First-principles data

revPBE+D3 gives BaSm2Ti4O12 (space group Pm) a formation energy per atom of -3.16 eV atom⁻¹.
r2SCAN+SOC gives holes in the valence band of Ca5Ge3 (space group No. 140) (remark: The undoped crystal's own electrons and holes change the coefficient by 10 μV/K or more up to 10²¹ per cm³ at 300 K, up to 10²¹ at 600 K and up to 10²¹ at 900 K, and the second set's often at heavier doping and lower temperature too. Those values, of which some even have their sign reversed, hang on the overlap, and on giving electrons and holes the same relaxation time. r2SCAN can close a real gap. HSE06 gives these bands no gap) a S at carrier concentration 1e+18 cm⁻³ and T = 300 K of -7 μV/K, a S at carrier concentration 1e+19 cm⁻³ and T = 300 K of -6 μV/K, a S at carrier concentration 1e+20 cm⁻³ and T = 300 K of 5 μV/K and a S at carrier concentration 1e+21 cm⁻³ and T = 300 K of 42 μV/K.
r2SCAN predicts that K2Zr(AsO4)2 (space group No. 147) has an As–O nearest-neighbor distance of 1.66 angstrom, a Zr–O nearest-neighbor distance of 2.09 angstrom and a K–O nearest-neighbor distance of 2.60 angstrom.
r2SCAN+rVV10 predicts that C24H30S2Se4 (space group No. 2) has a formation energy per atom of -0.03 eV atom⁻¹.
r2SCAN predicts that NbRh2Co (space group No. 123) has a formation energy per atom of -0.36 eV atom⁻¹.
r2SCAN+rVV10 predicts that the Nb3B4 (001) [Immm]/rhodium (111) [Fm-3m] interface has a W_sep of 5.34 J/m^2, a shortest nearest-neighbour distance across the interface of 2.51 angstrom and a contact potential difference Φ(Nb3B4) − Φ(Rh) of -1.14 eV.
r2SCAN gives ZrFe4Ga (space group No. 216) a number of electrons in occupied 4d states per Zr atom of 3.3, a mean energy of the filled zirconium 4d states measured from the Fermi level of -2.37 eV, a number of electrons in occupied 3d states per Fe atom of 6.8, a mean energy of the filled iron 3d states measured from the Fermi level of -2.34 eV, a number of electrons in occupied 4s states per Ga atom of 1.3 and a mean energy of the filled gallium 4s states measured from the Fermi level of -7.14 eV.
r2SCAN+rVV10 predicts that FrAtCl4 (space group No. 15) has an E_hull of 0.0 meV atom⁻¹, a ρ_calc of 4.62 g cm⁻³ and a formation energy per atom including spin-orbit coupling of -1.211 eV atom⁻¹.
r2SCAN+rVV10 gives Cs3RbK4Cl8 (space group No. 166) an EFG tensor eigenvalue Vzz for Cs of -4.96 ×10²¹ V/m², a quadrupole asymmetry parameter for cesium of 0.42, a Cs quadrupolar coupling constant CQ (absolute value) of 0.411 MHz, a frequency of the uppermost Cs NQR line of 0.086 MHz, an EFG tensor eigenvalue Vzz for Rb of -2.69 ×10²¹ V/m² and a quadrupole asymmetry parameter for rubidium of 0.00.
r2SCAN predicts that Cs3Ca2PaO6 (space group No. 12) has an atomic volume of 19.0 Å³/atom.
r2SCAN gives Ta5Nb4Mo (space group P4/mmm) a calculated bandgap energy of 0.00 eV.
r2SCAN gives HfCo2Ni (space group P4/mmm) a ⟨q_Bader⟩(Hf) of 1.53 e, a ⟨q_Bader⟩(Co) of -0.42 e and a ⟨q_Bader⟩(Ni) of -0.70 e.
r2SCAN+DMFT at 600 K with a fixed double counting, paramagnetic gives zinc-blende MnN (double counting: fixed, bands: r2scan, kelvin: 600) a DMFT spectral gap in the paramagnetic state of 0.0 eV, a max. long-lived local moment mz (DMFT, PM phase) of 0.26 μB and a maximum DMFT instantaneous local moment √⟨m_z²⟩ of 1.85 μB.
r2SCAN predicts that Sr2Pt6SnSi (space group C2/m) has an interband ε2 at 3 eV of 13 and an interband ε2 at 5 eV of 4.5.
r2SCAN gives NaLaNiCuAs2 (space group P3m1) (1 + 1 superlattice) a DOS near EF (about ±0.4 eV) of 0.527 states/eV per atom, a VRH shear modulus G of 32.92 GPa, an isotropic Young's modulus in the Voigt–Reuss–Hill (VRH) scheme of 82.59 GPa, a Poisson's ratio from the Hill-averaged bulk and shear moduli of 0.254, a longitudinal acoustic velocity (polycrystalline average) of 4.115 km/s and a transverse acoustic velocity vT in polycrystalline form of 2.362 km/s.
r2SCAN+U gives VWO4 (space group No. 2) a modulus of rigidity (G) of 93.5 GPa, a Young modulus of 246 GPa, a transverse contraction ratio of 0.31, a ρ_calc of 7.61 g cm⁻³, a bulk modulus B of 219 GPa and an elastic anisotropy (universal index) of 0.45.
r2SCAN with HSE06 band edges predicts that Al on Zn's site in Rb2ZnH4 (space group Pnma) has a ZPL energy for hole capture by the 0 charge state of 4.00 eV, a Franck–Condon shift for hole capture at charge 0 of 1.69 eV, an average phonon energy for hole capture in charge state 0 of 97 meV, a classical hole capture barrier (q = 0) of 0.79 eV, a PL peak position for radiative hole capture by the 0 charge state of 2.31 eV and a full width at half maximum of the emission band at 300 K for hole capture at charge 0 of 0.98 eV.
PBEsol gives a substitutional mercury impurity at the gallium site in Heusler FeCo2Ga (1 of 8 replaced) a substitution energy of 2.26 eV.
r2SCAN+rVV10 gives the boron nitride (0001) [P6_3/mmc]/barium hydride chloride (001) [P4/nmm] interface a W_sep of 0.26 J/m^2, a shortest nearest-neighbour distance across the interface of 3.19 angstrom and a potential step due to the interface dipole of -0.54 eV.
HSE06 gives TaPd2Te3 (space group P21/m) a calculated fundamental gap including spin–orbit effects of 0.00 eV.
SevenNet-l3i5 (machine-learned potential) predicts that Sn5SSe3Te (space group R3m) has a minimum optical phonon frequency ω_min at the Γ point (imaginary modes negative) of 31.18 cm⁻¹.
r2SCAN+U and HSE06 gives Li2MnSiO4 (space group No. 31) (remark: signs depend on the cell's orientation) a piezoelectric modulus d15 of -5.5 pC/N, a piezoelectric modulus d24 of -8.7 pC/N, a piezoelectric modulus d31 of -4.6 pC/N, a piezoelectric modulus d32 of -3.5 pC/N and a piezoelectric modulus d33 of 9.3 pC/N.
HSE06 gives CaCu3Cr2Sb2O12 (space group No. 201) a calculated smallest direct band-gap energy Eg,dir of 3.33 eV and a calculated fundamental gap including spin–orbit effects of 3.28 eV.
r2SCAN+rVV10 shifted to the HSE06 gap gives C22H18CdN8O8 (space group No. 2) a direct-transition absorption onset at α = 1 × 10⁴ cm⁻¹ of 3.77 eV, a calculated absorption onset relative to the band gap of 0.00 eV, a direct-transition absorption onset at α = 10 × 10⁴ cm⁻¹ of 3.84 eV, an α_dir(589 nm) of 0.00 per μm and an ideal PCE at 0.5 μm absorber thickness (direct transitions only) of 0.3 %.
HSE06+SOC gives holes in Zr2SeS3 (space group Pmn21) a maximum PF/τ at 300 K of 10 ×10¹⁰ W/(m K² s), a maximum PF/τ at 600 K of 27 ×10¹⁰ W/(m K² s) and a maximum PF/τ at 900 K of 44 ×10¹⁰ W/(m K² s).
RPA+ on r2SCAN's orbitals predicts that interstitial tin (Sn_i) diffusion in diamond-cubic C (2+ charge state) (remark: r2SCAN's barrier changed by -0.55 eV from the smaller supercell to the larger, so it may not be converged in the cell's size; In r2SCAN a form with the displaced host atom further from the guest, or the host further rearranged, lies up to 0.5 eV below the lowest compact form; r2SCAN's own value at that k-point differs by 0.41 eV from that with the cell's usual sampling, so the defect's levels disperse or its state differs) has an E_mig for diffusion in three dimensions of 3.96 eV.
PBEsol predicts that SrAg2S2 (space group No. 139) (remark: without LO-TO splitting) has a highest Γ-point phonon frequency of 271 cm⁻¹.
r2SCAN gives Ta2O5 (space group No. 59) (T = 300 K) a lattice thermal conductivity κL in the a direction of 10 W m⁻¹ K⁻¹, a b-axis lattice thermal conductivity of 4.8 W m⁻¹ K⁻¹ and a LTC along the c-axis of 18 W m⁻¹ K⁻¹. Experimentally, Ta2O5 (phase not stated) has a thermal conductivity of 0.2 W/(m K) (thin film coating, photothermal displacement).
r2SCAN+rVV10 gives the lithium orthoniobate (100) [I-43m]/indium phosphide (100) [F-43m] interface, lattice match 2 a W_sep of 0.601 J/m^2, a shortest nearest-neighbour distance across the interface of 2.20 angstrom and a potential step due to the interface dipole of -1.00 eV.
r2SCAN predicts that LaMgRuIn3 (space group Pmma) has a number of electrons in occupied 5d states per La atom of 2.2, a mean energy of the filled lanthanum 5d states measured from the Fermi level of -2.29 eV, a number of electrons in occupied 4f states per La atom of 0.2, a mean energy of the filled lanthanum 4f states measured from the Fermi level of -1.34 eV, a number of electrons in occupied 4d states per Ru atom of 7.6 and a mean energy of the filled ruthenium 4d states measured from the Fermi level of -1.87 eV.
r2SCAN predicts that AgCrTaS4 (space group No. 74) has an EFG tensor eigenvalue Vzz for Ag of 1.86 ×10²¹ V/m², a quadrupole asymmetry parameter for silver of 0.42, an EFG tensor eigenvalue Vzz for Cr of 1.83 ×10²¹ V/m², a quadrupole asymmetry parameter for chromium of 0.77, a Cr quadrupolar coupling constant CQ (absolute value) of 6.64 MHz and a frequency of the uppermost Cr NQR line of 3.64 MHz.
r2SCAN predicts that Na2SbF5 (space group No. 19) has an electron m* (∥ a) of 1.1 m_0, an electron effective mass along the b axis of 2.5 m_0 and an electron effective mass along [001] of 3.2 m_0.